## La₂FeAlO₆ (R3̄)
PBEsol, harmonic, at constant volume results
harmonic heat capacity at 298 K by PBEsol: 199 J/(mol K)